Task: estimate the GAM result for ZrHf3TaCo (Imm2) (remark: doubtful: it includes the strain energy of another functional's geometry).
Answer: E_mix (ref. ZrHf₄Co and ZrTa₄Co, both P4/mmm) 7.941 meV atom⁻¹